DFT results

ThNiSn(100) (F-43m) grown on BPO4(100) (I-4) by r2SCAN+rVV10 → interface separation energy 0.77 J/m^2, minimum interfacial distance 2.09 angstrom, interfacial dipole energy -1.11 eV